{"formula": "Bi2O2S3Sr2", "sg": "C2/m", "case": "Eu_Bi center, in the growth environment that most promotes this defect", "xc": "r2SCAN with HSE06 band edges", "defect formation energy of the 0 charge state for EF at the valence band edge [eV]": 0.60, "defect formation energy of the -1 charge state for EF at the valence band edge [eV]": 1.70, "defect formation energy of the -2 charge state for EF at the valence band edge [eV]": 3.69}
{"formula": "La2MnO2Se2", "sg": "Cmc2_1", "xc": "DFT (r2SCAN)", "average La Bader charge [e]": 2.03, "average Mn Bader charge [e]": 1.20, "average O Bader charge [e]": -1.35, "average Se Bader charge [e]": -1.28}
{"formula": "Li5NbO5", "sg": "C2/m", "xc": "DFT (r2SCAN)", "formation energy per atom [eV per atom]": -2.46}
{"formula": "Al3Ni5", "sg": "Cmmm", "case": "single Al ↔ Ni site swap, charge: 0", "xc": "DFT (r2SCAN)", "antisite pair formation energy (nearby sites) [eV]": 0.71}
{"formula": "tetragonal BiCoO3", "sg": "P4mm", "xc": "r2SCAN+U", "formation energy per atom [eV per atom]": -1.27}
{"formula": "CaLaFeVO6", "sg": "P1", "xc": "r2SCAN+U shifted to the HSE06 gap", "RI (long-wavelength limit)": 2.25, "high-frequency dielectric constant": 5.08, "n at 589 nm": 2.35, "long-wavelength refractive-index anisotropy": 0.069, "refractive-index anisotropy at 589 nm": 0.079, "energy at which direct absorption first reaches 1 per micrometre [eV]": 2.85}
{"formula": "PbCl2-type CaF2", "xc": "DFT (r2SCAN)", "second-order elastic constant C44 [GPa]": 16.2, "second-order elastic constant C55 [GPa]": 39.4, "second-order elastic constant C66 [GPa]": 49.5}
{"formula": "Si0.61Sr0.21Al0.18OxNy glass (N/(N+O) = 0.5)", "xc": "DFT (r2SCAN)", "remark": "a learned potential made the glass", "εs": 9.422}
{"formula": "I6MgTh", "sg": "P-31m", "xc": "SevenNet-l3i5+D3(BJ) (machine-learned potential)", "V/N [Å^3/atom]": 41.2}
{"formula": "AgScSe2", "sg": "Cm", "xc": "DFT (r2SCAN)", "V/N [Å^3/atom]": 22.0}
{"formula": "Ca2O8Sn3", "sg": "R-3m", "xc": "DFT (r2SCAN)", "net spin moment [μ_B/atom]": 0.00}
{"formula": "Ba6Cu2Sn7", "sg": "C2/m", "xc": "DFT (r2SCAN)", "V/N [Å^3/atom]": 33.6}
{"formula": "Ag3CaSr", "sg": "Cmcm", "xc": "DFT (r2SCAN)", "remark": "metallic, and in good metals electrons carry most of the heat", "ratio of bulk to shear moduli (K/G)": 2.52, "longitudinal wave speed cL [km s⁻¹]": 3.32, "transverse elastic wave velocity vt [km s⁻¹]": 1.69, "average speed of sound [km s⁻¹]": 1.89, "Debye temperature [K]": 188, "glass limit of κ_lat [W/(m K)]": 0.42}
{"formula": "Nb2O9ScSr3", "sg": "P-3m1", "xc": "DFT (r2SCAN)", "Sc 3d orbital occupancy per atom": 1.3, "occupied Sc 3d band center relative to the Fermi level [eV]": -5.93, "Nb 4d orbital occupancy per atom": 2.7, "occupied Nb 4d band center relative to the Fermi level [eV]": -6.60, "O 2p orbital occupancy per atom": 5.0, "occupied O 2p band center relative to the Fermi level [eV]": -5.59}
{"formula": "ordered Al2Zr0.5Ti0.5O5", "sg": "Amm2", "case": "neutral V_Al center (site 2 of 2), supercell of 48 atoms", "xc": "DFT (r2SCAN)", "net spin magnetic moment per cell [μ_B]": 3, "largest atomic spin magnetic moment [μ_B]": 0.685}
{"formula": "Al8NiSc2", "sg": "P4/mmm", "xc": "DFT (r2SCAN)", "interband contribution to ε2 at 0.5 eV": 22, "interband contribution to ε2 at 0.75 eV": 24, "interband contribution to ε2 at 1 eV": 25, "interband contribution to ε2 at 1.25 eV": 22, "interband contribution to ε2 at 1.5 eV": 24, "interband contribution to ε2 at 2 eV": 26}
{"formula": "AsAuSe", "sg": "P2_1/m", "case": "under 4.5 GPa", "xc": "DFT-PBEsol", "remark": "doubtful", "density of states N(E) averaged over approximately EF ± 0.2 eV [states/eV per atom]": 0.339}
{"formula": "O6Sb2SnSr", "sg": "R3", "xc": "HSE12", "computed lowest direct bandgap [eV]": 4.566}
{"formula": "alpha-Al2O3", "case": "(C_Al + Y_Al) complex", "xc": "hybrid DFT (HSE06)", "(+2/+1) charge transition level above the VBM [eV]": 0.79, "(+2/+1) charge transition level below the CBM [eV]": 7.31, "(+1/0) charge transition level above the VBM [eV]": 4.68, "(+1/0) charge transition level below the CBM [eV]": 3.42, "(0/-1) charge transition level above the VBM [eV]": 4.89, "(0/-1) charge transition level below the CBM [eV]": 3.22}
{"formula": "(10-11) IrMg3 surface", "sg": "P6_3cm", "case": "top layer MgIr, then 2 Mg", "xc": "DFT (r2SCAN)", "E_vac − EF [eV]": 3.74}
{"formula": "As5LaW2", "sg": "P2_1", "xc": "r2SCAN+rVV10", "D_calc [g/cm³]": 8.61, "formation energy ΔEcp relative to the most competing phases [meV/atom]": 114, "E_coh per atom [eV per atom]": 4.97, "electronic DOS g(EF) [per eV per atom]": 0.19}
{"formula": "GdBiCuO4", "sg": "I4mm", "xc": "hybrid DFT (HSE06)", "computed Eg [eV]": 2.45}
{"formula": "Mg2V3O8", "sg": "C2/m", "case": "at 600 K", "xc": "r2SCAN+U", "lattice contribution to the thermal conductivity along a within one grain of size 100 nm [W/(m K)]": 2.5, "κL along b in a single 100 nm grain [W/(m K)]": 3.0, "κL ∥ c (within one 100 nm grain) [W/(m K)]": 3.9}
{"formula": "perovskite CrInO3", "xc": "r2SCAN+U", "hole effective mass along the c axis [mₑ]": 2.7, "hole effective mass along the a axis [mₑ]": 3.4, "hole effective mass along b [mₑ]": 5.2}